First-principles data

Crystal; Symmetry; Case; Functional; Result
BaBeGeO₄; #8; -; HSE06+BSE; "electron–hole binding energy of the lowest direct excitonic state 0.704 eV; refractive index at λ = 589 nm from the Bethe–Salpeter equation 1.838"
SrV₂O₆; #12; +0.8% biaxial strain in the (010) plane; HSE06+BSE; "electron–hole binding energy of the lowest direct excitonic state 1.396 eV; energy of the lowest optically active exciton 3.388 eV; refractive index at λ = 589 nm from the Bethe–Salpeter equation 2.311"
CaSc2ZrO6; R3; +2.4% shear strain between [11-20] and [0001]; HSE06+BSE; "electron–hole binding energy of the lowest direct excitonic state 0.894 eV; energy of the lowest optically active exciton 5.300 eV; refractive index at λ = 589 nm from the Bethe–Salpeter equation 2.132"
SrLi₂S₂; #164; -; HSE06+BSE; "electron–hole binding energy of the lowest direct excitonic state 0.759 eV; energy of the lowest optically active exciton 4.092 eV; refractive index at λ = 589 nm from the Bethe–Salpeter equation 2.294"